DFT results

kononovite (FMgNaO<sub>4</sub>S) by r²SCAN -> mean Na Bader volume 8.4 Å³, mean Mg Bader volume 4.6 Å³, mean S Bader volume 3.4 Å³, mean O Bader volume 15.3 Å³, mean F Bader volume 13.8 Å³